Simulation summary

r2SCAN+rVV10 predicts that alpha-hafnium nitride bromide has a total magnetic moment of 0.00 μB per formula unit.

r2SCAN+rVV10 gives Li2BaCdAs2 [No. 14] a total magnetic moment of 0.00 μB per formula unit.

PBEsol predicts that CoNiAl [No. 156] (remark: another spin order may be lower) has a total magnetic moment of 1.20 μB per formula unit.

r2SCAN+U predicts that Ca8La8Mn7Fe8RhO48 [No. 1] has a total magnetic moment of 62.00 μB per formula unit.

r2SCAN+rVV10 gives Nb3MnP4 [No. 187] a total magnetic moment of 0.00 μB per formula unit.

r2SCAN+rVV10 predicts that Bi2NBr2F [No. 6] has a total magnetic moment of 0.00 μB per formula unit.

r²SCAN gives YScZrPbB3N [No. 187] a total magnetic moment of 0.00 μB per formula unit.

r²SCAN predicts that YSc2Cu2 [No. 127] has a total magnetic moment of 0.00 μB per formula unit.